crystal & space group & case & method & result \\
\hline
SnP2S6 & R3 & - & DFT (r2SCAN) & average volume per atom 24.0 Å3/atom \\
Sr2ZnGeSi2 & P63/mmc & - & DFT (r2SCAN) & mean imaginary part of the interband dielectric function from 800 to 2500 nm 15 \\
M-type LuTaO$_{4}$ & C2/c & +2% biaxial strain in the (100) plane, other dimensions held & hybrid DFT (HSE06) & calculated bandgap 5.70 eV \\
ScPd$_{5}$S (100) & P4/mmm & terminated by half a layer of ScPd$_{2}$, with Pd$_{3}$S beneath & DFT (r2SCAN) & half the trace of the surface stress tensor (tensile positive) 1.2 N/m \\
LaPdGeSi & Cmcm & - & DFT (r2SCAN) & unscreened plasma energy of the conduction electrons 4.39 eV; lowest unscreened intraband plasma energy over electric-field directions 3.33 eV; ħω of the lowest plasmon 15.21 eV; Q$_{LSP}$ (−ε′/ε″) at 633 nm 0.03; solar absorptance of an opaque sample 45 %; visible transmittance T$_{vis}$ at a film thickness of 10 nm 29 % \\
Zr$_{5}$MnAs$_{3}$ & P6$_{3}$/mcm & - & DFT (r2SCAN) & formation enthalpy -0.82 eV atom⁻¹ \\
Y$_{3}$Co$_{4}$Ni$_{2}$ & P-6m2 & - & DFT (r2SCAN) & DOS at E$_{F}$ 0.67 per eV per atom \\
Mg$_{6}$CrN$_{5}$ & P6$_{3}$/mcm & - & DFT (r2SCAN) & Cr–N nearest-neighbor distance 1.75 Å; Mg–N nearest-neighbor distance 2.11 Å \\